{"compound": "LaIrNi2", "space_group": "R3m", "method": "PBEsol+DMFT", "Sommerfeld parameter γ [mJ/(mol K²)]": 9.472}
{"compound": "Ni2GeTe", "space_group": "Pmmn", "method": "r2SCAN", "hull distance [meV atom⁻¹]": 85, "cohesive energy E_c [eV atom⁻¹]": 4.03, "total density of states (TDOS) at E_F [per eV per atom]": 0.48, "unenhanced Sommerfeld coefficient γ [mJ/(mol K²)]": 4.52, "density [g cm⁻³]": 8.29, "DFT+SOC formation energy [eV atom⁻¹]": -0.164}
{"compound": "Mg2CoNiAs2", "space_group": "Ibam", "method": "r2SCAN", "hull distance [meV atom⁻¹]": 65, "cohesive energy E_c [eV atom⁻¹]": 3.55, "total density of states (TDOS) at E_F [per eV per atom]": 0.47, "unenhanced Sommerfeld coefficient γ [mJ/(mol K²)]": 6.66, "density [g cm⁻³]": 5.67}
{"compound": "BaLaGaO4", "space_group": "P2_12_12_1", "method": "r2SCAN", "C_V at 50 K [J/(mol K)]": 35.7, "C_V at 100 K [J/(mol K)]": 79.1, "C_V at 200 K [J/(mol K)]": 124.6, "C_V at 298 K [J/(mol K)]": 145.6, "C_V at 600 K [J/(mol K)]": 165.9, "C_V at 1000 K [J/(mol K)]": 171.5}
{"compound": "FeAlSn", "space_group": "I4mm", "method": "PBEsol+DMFT", "Sommerfeld parameter γ [mJ/(mol K²)]": 31.56}
{"compound": "La2NiPtN", "space_group": "P4/mmm", "method": "r2SCAN", "hull distance [meV atom⁻¹]": 112, "cohesive energy E_c [eV atom⁻¹]": 5.62, "total density of states (TDOS) at E_F [per eV per atom]": 0.64, "unenhanced Sommerfeld coefficient γ [mJ/(mol K²)]": 7.50, "density [g cm⁻³]": 9.20, "DFT+SOC formation energy [eV atom⁻¹]": -1.008}
{"compound": "Ca2RhIr3Ga4", "space_group": "P-4m2", "method": "r2SCAN", "hull distance [meV atom⁻¹]": 0.0, "cohesive energy E_c [eV atom⁻¹]": 4.93, "total density of states (TDOS) at E_F [per eV per atom]": 0.33, "unenhanced Sommerfeld coefficient γ [mJ/(mol K²)]": 7.7, "density [g cm⁻³]": 9.51, "DFT+SOC formation energy [eV atom⁻¹]": -0.674}
{"compound": "Co6N", "space_group": "P-31m", "method": "PBEsol+DMFT", "Sommerfeld parameter γ [mJ/(mol K²)]": 104.58}
{"compound": "ZnMn3O7·3H2O", "space_group": "R-3", "method": "r²SCAN+U+rVV10", "C_V at 50 K [J/(mol K)]": 28, "C_V at 100 K [J/(mol K)]": 94, "C_V at 200 K [J/(mol K)]": 220, "C_V at 298 K [J/(mol K)]": 298, "C_V at 600 K [J/(mol K)]": 392, "C_V at 1000 K [J/(mol K)]": 432}
{"compound": "niobium digermanide (NbGe2)", "space_group": "P6_222", "method": "r²SCAN, harmonic, at constant volume", "harmonic heat capacity C_V at 298 K (r2SCAN) [J/(mol K)]": 70.2}
{"compound": "BaLa2ZnO5", "space_group": "I4/mcm", "method": "r²SCAN, quasi-harmonic to first order, at constant pressure, with the electrons' part, if any", "heat capacity at constant pressure at 300 K (r2SCAN) [J/(mol K)]": 200.7}
{"compound": "Hf2Co", "space_group": "I4/mcm", "method": "PBEsol+DMFT", "Sommerfeld parameter γ [mJ/(mol K²)]": 8.484}